ordered CaGe0.5Si0.5 in P21/m | r2SCAN meta-GGA | average Bader volume of Ca: 15.1 Å3 | average Bader volume of Ge: 33.6 Å3 | average Bader volume of Si: 32.8 Å3